{"compound": "Cd(BH4)2", "space_group": "No. 102", "system": "p-type carriers", "method": "r2SCAN+SOC", "Seebeck coefficient at 600 K (doping 1e+18 per cm³) [μV/K]": 793, "Seebeck coefficient at 600 K (doping 1e+19 per cm³) [μV/K]": 595, "Seebeck coefficient at 600 K (doping 1e+20 per cm³) [μV/K]": 398, "Seebeck coefficient at 600 K (doping 1e+21 per cm³) [μV/K]": 214}
{"compound": "Li4NiTaO6", "space_group": "No. 5", "method": "r2SCAN+U", "largest spin moment within a sphere [μB]": 0.99}